First-principles data

[r²SCAN+rVV10] Ag2HgSnTeS3 (Cm): electron mass (along b) = 0.059 m_e, electron mass (at 9° from a) = 0.090 m_e, electron mass (at 9° from the normal to the ab plane) = 0.098 m_e
[r²SCAN+U] Pb2CeMnO6 (C2/m): electron mass (along b) = 13 m_e, electron mass (at 8° from [10−1]) = 40 m_e
[r2SCAN meta-GGA] K2MgZnF6 (P4/mmm): electron mass (in the ab plane) = 0.57 m_e, electron mass (along c) = 0.53 m_e
[r²SCAN+U] FeTi3V2(PO4)6 (R3): electron mass (in the ab plane) = 40 m_e, electron mass (along c) = 10 m_e